DFT results

crystal & space group & method & result \\
\hline
GaB$_{3}$PAs$_{3}$ & Cm & r2SCAN & cell volume 242.6 Å³; number of atoms in the cell 16 \\
Bi$_{2}$Ni$_{2}$S$_{5}$ & P$\bar{3}$ & r²SCAN+rVV10 & unit cell volume (Z = 7) 1361 Å³ \\
NaLiMgSiTe4 & Pc & HSE06 & unit cell volume (16 atoms) 525.6 Å³ \\
Ge5Si9 & C2 & PBE & unit-cell volume (28 atoms) 605.4 Å³; volume per atom 21.62 Å³ \\
ScAg$_{5}$ & C2/m & SevenNet-0 (machine-learned potential) & unit cell volume (Z = 2) 221.5 Å³; volume per atom 18.46 Å³ \\
MoS$_{2}$ (molybdenum disulphide) & P6$_{3}$/mmc & r2SCAN & unit cell volume 114.1 Å³; number of formula units Z 2 \\
Cu2CdSnTe2S2 & C2 & r2SCAN & unit cell volume 406.4 Å³; number of formula units Z 2 \\
Tl$_{3}$BO$_{3}$ (thallium(I) orthoborate) & P6$_{3}$/m & r²SCAN+rVV10 & unit cell volume (14 atoms) 270.2 Å³; volume per atom 19.30 Å³ \\